DFT results

tetragonal samarium trihydride (SmH3) in I4/mmm, No. 139 (temperature: 600, doping: 20) was studied in a constant relaxation time in r2SCAN with spin-orbit coupling, where its n-type Seebeck coefficient S (CRTA, n = 10²⁰ cm⁻³, T = 600 K) equals -191 μV/K and its S (p-type, 10²⁰ cm⁻³, 600 K, constant τ) equals 144 μV/K.
Within Boltzmann transport at a constant relaxation time (r2SCAN's bands fitted to HSE06's, with spin-orbit coupling), hexagonal sodium hydride (NaH) in P6_3/mmc, No. 194 (temperature: 600, bands: hse06, doping: 20) is found to have an n-type Seebeck coefficient S (CRTA, n = 10²⁰ cm⁻³, T = 600 K) of -218 μV/K, an inertial (conductivity) effective mass at 600 K with 10²⁰ electrons/cm³ of 0.77 mₑ, a Fermi surface complexity factor at 600 K for an electron concentration of 10²⁰ cm⁻³ of 2.0, a power factor S²σ at optimal electron doping at 600 K for a relaxation time of 10 fs of 21.9 μW/(cm K²), a peak thermoelectric power factor (PF) for electrons along the most favorable axis at 600 K with a constant relaxation time of 10 fs of 25.4 μW/(cm K²) and an n-type power factor anisotropy at 600 K (best-axis peak over worst-axis value at the same doping) of 1.7.